intermetallic MoPt6Ag [P4/mmm] by DFT-r2SCAN => energy above hull 17 meV/atom, cohesive energy 5.51 eV/atom, states at Fermi level 0.78 per eV per atom, unenhanced Sommerfeld coefficient 14.72 mJ/(mol K²), density 18.52 g/cm³, formation energy with spin-orbit coupling -0.172 eV/atom